Task: estimate the MACE-MPA-0 (machine-learned potential) result for Mg2Sn2SSe3 in Pmm2.
Answer: lowest optical phonon at the zone centre (negative if imaginary) -56.32 cm⁻¹

Q: What does GGA-PBEsol give for Rb4ZrTiBi4 in I222?
A: The lowest optical phonon at the zone centre (negative if imaginary) is 27.23 cm⁻¹.

Task: estimate the MACE-MPA-0 (machine-learned potential) result for Ti4Al3 in P6/mmm (+4.5% shear deformation between [1-100] and [0001]).
Answer: lowest optical phonon at the zone centre (negative if imaginary) 102.9 cm⁻¹

Q: What does GGA-PBEsol give for B19 WIr?
A: The lowest optical phonon at the zone centre (negative if imaginary) is 101.1 cm⁻¹.

Task: estimate the DFT-LDA result for K2Mg2SbBi in P4mm.
Answer: lowest optical phonon at the zone centre (negative if imaginary) 65.44 cm⁻¹

Q: What does PET-OMAD-S (machine-learned potential) give for D019 Zr3Al?
A: The lowest optical phonon at the zone centre (negative if imaginary) is 81.51 cm⁻¹.

Q: What does GGA-PBEsol give for In2AlGaNAs3 in Cm?
A: The lowest optical phonon at the zone centre (negative if imaginary) is 64.14 cm⁻¹.

Q: What does r²SCAN give for Ba2Cu2CoO2S2 in I4/mmm?
A: The lowest optical phonon at the zone centre (negative if imaginary) is 55.47 cm⁻¹.

Task: estimate the GGA-PBEsol result for LiNbRhGa in F-43m.
Answer: lowest optical phonon at the zone centre (negative if imaginary) 191.7 cm⁻¹ and birefringence (extraordinary less ordinary index) 0.000

Task: estimate the r²SCAN result for PbB2GeO6 in R-3.
Answer: lowest optical phonon at the zone centre (negative if imaginary) 88.35 cm⁻¹

Task: estimate the r2SCAN+D3(BJ) result for carbon dioxide-I (under 2 GPa).
Answer: lowest optical phonon at the zone centre (negative if imaginary) 96.76 cm⁻¹

Task: estimate the MACE-MPA-0 (machine-learned potential) result for Mg2GeTe4 in I-42m.
Answer: lowest optical phonon at the zone centre (negative if imaginary) 48.65 cm⁻¹

Task: estimate the r²SCAN result for Pd4Si in Cmmm.
Answer: lowest optical phonon at the zone centre (negative if imaginary) 93.67 cm⁻¹

Q: What does r²SCAN give for RbZn2BO3Cl2 in R32?
A: The lowest optical phonon at the zone centre (negative if imaginary) is 38.08 cm⁻¹, the mean electronic relative permittivity is 2.392, the long-wavelength refractive index (mean over directions) is 1.547 and the birefringence (extraordinary less ordinary index) is -0.004.

Q: What does r²SCAN give for Sr2CAs2ClBr in Cm (-1.5% uniaxial strain along [010])?
A: The lowest optical phonon at the zone centre (negative if imaginary) is 39.27 cm⁻¹.

Q: What does GGA-PBEsol give for In3Al3P5Bi in P3m1?
A: The lowest optical phonon at the zone centre (negative if imaginary) is 12.13 cm⁻¹.

Task: estimate the vdW-DF-cx result for Tl2Se in P-3m1 (on the lattice of In2Se).
Answer: lowest optical phonon at the zone centre (negative if imaginary) 72.66 cm⁻¹

Task: estimate the GGA-PBEsol result for Au2CdI4 in I-42m (using the Ag2CdI4 cell parameters).
Answer: lowest optical phonon at the zone centre (negative if imaginary) 18.25 cm⁻¹

Q: What does r²SCAN give for Pd4Al3 in Immm?
A: The lowest optical phonon at the zone centre (negative if imaginary) is 51.52 cm⁻¹.

Task: estimate the r²SCAN result for Ga3AlN4 in P-43m ((001) in-plane biaxial strain of +2.4%).
Answer: lowest optical phonon at the zone centre (negative if imaginary) 185.5 cm⁻¹, mean lattice thermal conductivity at 300 K 108.0 W/(m K), lattice thermal conductivity across the c axis at 300 K 110.6 W/(m K), lattice thermal conductivity along the c axis at 300 K 102.8 W/(m K) and mean lattice thermal conductivity at 300 K with a single isotope of each element 117.3 W/(m K)

Q: What does PET-OMat-S (machine-learned potential) give for AuIn3As2Te2 in P-4m2?
A: The lowest optical phonon at the zone centre (negative if imaginary) is 24.31 cm⁻¹.

Q: What does HSE give for In5GaP4Sb2 in C222 (+1% uniaxial strain along [010])?
A: The lowest optical phonon at the zone centre (negative if imaginary) is 49.20 cm⁻¹.

Q: What does r²SCAN give for TiPtCuIn in F-43m?
A: The lowest optical phonon at the zone centre (negative if imaginary) is 94.24 cm⁻¹.

Task: estimate the PET-MAD-S 1.6+D3(BJ) (machine-learned potential) result for Fr2TlGaCl6 in Fm-3m (using the Fr2TlInCl6 cell parameters).
Answer: lowest optical phonon at the zone centre (negative if imaginary) 32.20 cm⁻¹

Task: estimate the HSE result for NaLiZrSe3 in C2/m ((001) in-plane biaxial strain of +0.8%).
Answer: lowest optical phonon at the zone centre (negative if imaginary) 55.21 cm⁻¹

Task: estimate the GGA-PBEsol result for Ga2AlNP2 in I-4m2 (+3% [001] uniaxial strain).
Answer: lowest optical phonon at the zone centre (negative if imaginary) 107.8 cm⁻¹, mean lattice thermal conductivity at 300 K 23.23 W/(m K), lattice thermal conductivity across the c axis at 300 K 25.12 W/(m K) and mean lattice thermal conductivity at 300 K with a single isotope of each element 23.68 W/(m K)

Task: estimate the GGA-PBEsol result for SnGeO4 in I-4m2.
Answer: lowest optical phonon at the zone centre (negative if imaginary) 142.0 cm⁻¹, mean lattice thermal conductivity at 300 K 10.73 W/(m K) and mean lattice thermal conductivity at 300 K with a single isotope of each element 10.86 W/(m K)

Q: What does GGA-PBEsol give for TaIrCoNi in I-4m2?
A: The lowest optical phonon at the zone centre (negative if imaginary) is 154.3 cm⁻¹.

Task: estimate the HSE result for Nb4Mo3Pt in Pmmm.
Answer: lowest optical phonon at the zone centre (negative if imaginary) 98.53 cm⁻¹

Task: estimate the PET-MAD-S 1.6 (machine-learned potential) result for CdZnSnSe4 in I-4.
Answer: lowest optical phonon at the zone centre (negative if imaginary) 60.55 cm⁻¹

Task: estimate the HSE result for Ba2IrNiO6 in Fm-3m ((001) in-plane biaxial strain of +3%).
Answer: lowest optical phonon at the zone centre (negative if imaginary) 97.73 cm⁻¹

Task: estimate the GGA-PBEsol result for Pb2FeWO6 in Fm-3m.
Answer: lowest optical phonon at the zone centre (negative if imaginary) -126.9 cm⁻¹